M'-type YTaO4, Ta monovacancy (VTa), in the growth that favours it most / r2SCAN with HSE06 band edges / formation energy in the -5 charge state with the Fermi level at the valence band maximum 18.94 eV
double perovskite NaLaMgWO6 (space group C2/m) / r2SCAN / conduction-band effective mass along b 1.1 m₀ / effective electron mass in the a direction 1.2 m₀